Formula, Space group, Case, Functional, Result
CV₂, "P3̄m1, #164", +3.6% shear strain between [0001] and [1-100], DFT (r2SCAN), mean distance to the nearest neighbour 2.014 Å; shortest distance from C to its first shell of neighbours 2.014 Å; longest distance from C to its first shell of neighbours 2.019 Å
YGa₃Al₂N₆, "P4̄m2, #115", on the lattice of ScGa3Al2N6, DFT (r2SCAN), mean distance to the nearest neighbour 1.933 Å; mean distance from the Y site to its 4 nearest neighbours 2.174 Å
Ba2ScFeO6, P4/mmm, spins 120° spiral, DFT (PBEsol), mean distance to the nearest neighbour 2.088 Å
Sr₃YZn₄(110) slab, "P4/mmm, #123", 5.3 Å film, DFT (r2SCAN), mean distance to the nearest neighbour 2.966 Å; distance between the film's outermost nuclei 4.364 Å; shortest distance between two atoms 2.649 Å
VRu₃(111) slab, "Pm3̄m, #221", 6.5 Å film, DFT (r2SCAN), mean distance to the nearest neighbour 2.585 Å; distance between the film's outermost nuclei 4.241 Å; shortest distance between two atoms 2.535 Å
In₃GaP₂Sb₂, "R3m, #160", "+3.6% biaxial strain in the (0001) plane, other dimensions held", DFT (r2SCAN), mean distance to the nearest neighbour 2.624 Å; shortest distance from In to its first shell of neighbours 2.591 Å; longest distance from In to its first shell of neighbours 2.866 Å
MgAgCu₂(100) slab, "I4/mmm, #139", 5.8 Å film, DFT (r2SCAN), mean distance to the nearest neighbour 2.626 Å; distance between the film's outermost nuclei 4.148 Å; shortest distance between two atoms 2.552 Å
HfTiSe3Te, Pm, "sheet, 2 layers", r²SCAN+D3(BJ), mean distance to the nearest neighbour 2.617 Å; height between the outermost atoms 9.686 Å; mean spacing of the layers 6.375 Å
MgLuZn, "P6̄2m, #189", on the lattice of MgLaZn, DFT (PBEsol), mean distance to the nearest neighbour 2.931 Å; mean distance from the Lu site to its 15 nearest neighbours 3.478 Å
YAgS2, P-421m, on the lattice of YAgSe2, DFT (r2SCAN), mean distance to the nearest neighbour 2.706 Å; mean distance from the S site to its 5 nearest neighbours 2.789 Å
MoCu, "Pmma, #51", on the lattice of MoPt, DFT (r2SCAN), mean distance to the nearest neighbour 2.653 Å; mean distance from the Cu site to its 12 nearest neighbours 2.778 Å
Ca2Ni3PdGe2P2, C2, on the lattice of Ca2PdRh3Ge2P2, DFT (r2SCAN), mean distance to the nearest neighbour 2.472 Å; mean distance from the Ni site to its 4 nearest neighbours 2.352 Å